formula & symmetry & theory & remark & result \\
\hline
Cd$_4$STe$_3$ & R3m, rhombohedral & PBEsol+D3(BJ) & - & unit cell volume (hexagonal axes) 734.5 Å³; number of atoms in the cell 24; volume per atom 30.60 Å³ \\
InGaO$_3$ & R32, rhombohedral & r²SCAN & - & unit cell volume (hexagonal axes) 336.3 Å³; number of atoms in the cell 30 \\
HfZr$_2$TiSi$_4$ & Pmm2, orthorhombic & PET-OMat-S (machine-learned potential) & - & unit cell volume 138.8 Å³; number of atoms in the cell 8 \\
Rb$_2$KNpCl$_8$ & P2/m, monoclinic & r2SCAN+rVV10 & - & unit cell volume (Z = 1) 395.3 Å³; volume per atom 32.94 Å³ \\
Zn$_2$AsF & R3m, rhombohedral & SevenNet-l3i5 (machine-learned potential) & - & unit cell volume (hexagonal axes, 12 atoms) 210.4 Å³ \\
LiBeSb & P6$_3$mc, hexagonal & r2SCAN+rVV10 & - & unit cell volume 100.9 Å³; number of atoms in the cell 6 \\
CuTiBr6 & P-421m & r2SCAN+rVV10 & - & unit cell volume 489.4 Å³; number of formula units Z 2 \\
Cs$_2$NaP$_7$ & Cm, monoclinic & HSEsol & - & unit cell volume (Z = 2) 772.4 Å³; volume per atom 38.62 Å³ \\
Ni3Cd & P63/mmc & HSE & doubtful: the cell isn't fully relaxed & unit cell volume 106.7 Å³; number of atoms in the cell 8; volume per atom 13.34 Å³ \\
BeGeAs$_2$ & P3m1, trigonal & GGA-PBEsol & - & unit cell volume 78.94 Å³; number of atoms in the cell 4; volume per atom 19.74 Å³ \\
SiGe & Imm2 & PET-OMAD-S (machine-learned potential) & - & unit cell volume 254.7 Å³; number of formula units Z 6 \\
rhombohedral double perovskite Ba$_2$BiTaO$_6$ & - & LDA & - & unit cell volume (hexagonal axes, Z = 3) 458.8 Å³ \\